triclinic Br8 Hg2 Rb1 Tc1 [P1̄, triclinic] by r²SCAN+rVV10 → net magnetic moment μ 0.00 μB/atom